Calculated properties

tetragonal AgZn2InO4 in I-42m by PET-MAD-S 1.6 (machine-learned potential) -> volume of the unit cell (16 atoms) 219.3 Å³
PdPt2Au2 in Pmmn by r²SCAN -> volume of the unit cell (Z = 2) 160.9 Å³